Calculated properties

Compound	Symmetry	Case	Theory	Remark	Result
CaNi7Pt48Zn7Sn	F-43m	(111) surface	r2SCAN	on the Ni3Pt12Zn side of (111), O next to Ni, H to Pt	H2O dissociation barrier starting from the gas-phase molecule at the r2SCAN level 0.36 eV; energy barrier for H2O dissociation from the molecularly adsorbed state (r²SCAN) 1.03 eV; H2O dissociation TS energy (r2SCAN) 0.36 eV
orthorhombic ordered Ta0.25Nb0.75C(201) surface	Cmmm, no. 65	-	r2SCAN	on (201), with the saddle 0.03 eV below the gas	H2O dissociation barrier starting from the gas-phase molecule at the r2SCAN level 0.00 eV